Simulation summary

We ran r²SCAN+rVV10 shifted to the HSE06 gap on C6H10NNaO9S (P-1) and found that its photon energy hν at the 1 per micron onset of direct absorption is 3.38 eV, its calculated absorption edge offset above Eg is 0.03 eV, its photon energy hν at the 10 per micron onset of direct absorption is 3.42 eV, its direct contribution to the absorption coefficient at 589 nm is 0.00 per μm and its photovoltaic efficiency limit of a 0.5 μm film from direct optical transitions is 1.5 %.